Within r2SCAN, the O_P + P_O antisite pair in berlinite-type gallium orthophosphate (charge: 0) (remark: ends as another defect, in which an exchanged atom lies far from the site that it was given) is found to have a close anti-site pair energy of 12.30 eV.

The Cu_Ga + Ga_Cu antisite pair in Al4 Ba2 Cu1 Ga3 [#115] (charge: 0) was studied in r2SCAN, where its close anti-site pair energy equals -0.19 eV.

Within r2SCAN, the Nb_Te + Te_Nb antisite pair in Nb5 Te4 [#87] (charge: 0) (remark: ends as another defect, in which an exchanged atom lies far from the site that it was given) is found to have a close anti-site pair energy of 2.74 eV.

Within r2SCAN, the Ag_Sr + Sr_Ag antisite pair in Ag1 F1 Sr1 Te1 [#129] (charge: 0) (remark: ends as another defect, in which an exchanged atom lies far from the site that it was given) is found to have a close anti-site pair energy of 3.07 eV.